Ca2 Cr1 Mg1 N4 (space group Pmn21, #31) by r2SCAN meta-GGA -> electronic part of the relative permittivity (εel) 5.44, ε0 − ε∞ 6.84, RI 2.33, birefringence 0.132, reflectance in the transparent region below the gap 0.160, electronic polarisability 16.4 Å³ per formula unit
Co2 Mg1 Mn2 O8 (space group Imm2, #44) by HSE06 hybrid DFT -> electronic part of the relative permittivity (εel) 5.31, RI 2.30, birefringence 0.172, reflectance in the transparent region below the gap 0.156, electronic polarisability 18.6 Å³ per formula unit
scheelite-type LiScF4 by HSE06 hybrid DFT -> electronic part of the relative permittivity (εel) 2.32, RI 1.52, birefringence 0.024, reflectance in the transparent region below the gap 0.043, electronic polarisability 4.52 Å³ per formula unit
Na2Te2O5 (space group C2/c) by r2SCAN meta-GGA -> electronic part of the relative permittivity (εel) 3.59, ε0 − ε∞ 14.3, RI 1.90, birefringence 0.267, reflectance in the transparent region below the gap 0.096, electronic polarisability 15.1 Å³ per formula unit
Na2 O4 Si1 Zn1 (space group Pc, #7) by r2SCAN meta-GGA -> electronic part of the relative permittivity (εel) 2.63, ε0 − ε∞ 3.18, RI 1.62, birefringence 0.021, reflectance in the transparent region below the gap 0.056, electronic polarisability 8.39 Å³ per formula unit
chalcopyrite LiGaTe2 (space group I-42d, #122) by HSE06 hybrid DFT -> electronic part of the relative permittivity (εel) 6.43, RI 2.54, birefringence 0.090, reflectance in the transparent region below the gap 0.189, electronic polarisability 18.1 Å³ per formula unit
Na2Se2O7 (space group P-1) by HSE06 hybrid DFT -> electronic part of the relative permittivity (εel) 2.49, RI 1.58, birefringence 0.071, reflectance in the transparent region below the gap 0.050, electronic polarisability 12.2 Å³ per formula unit
In1 Se3 Y1 (space group R3m, #160) by r²SCAN and r²SCAN+rVV10 -> electronic part of the relative permittivity (εel) 6.67, ε0 − ε∞ 4.66, RI 2.58, birefringence 0.027, reflectance in the transparent region below the gap 0.195, electronic polarisability 22.5 Å³ per formula unit